Simulation summary

HSE06 + SOC run on tetragonal CdZn4Se5 in #119, conduction electrons finished: Seebeck coefficient at 600 K (doping 1e+18 per cm³) = -326 μV/K, Seebeck coefficient at 600 K (doping 1e+19 per cm³) = -147 μV/K, Seebeck coefficient at 600 K (doping 1e+20 per cm³) = -43 μV/K
r2SCAN + SOC run on rhombohedral KScO2 in #166, p-type transport finished: Seebeck coefficient at 600 K (doping 1e+18 per cm³) = 799 μV/K, Seebeck coefficient at 600 K (doping 1e+19 per cm³) = 601 μV/K, Seebeck coefficient at 600 K (doping 1e+20 per cm³) = 404 μV/K, Seebeck coefficient at 600 K (doping 1e+21 per cm³) = 221 μV/K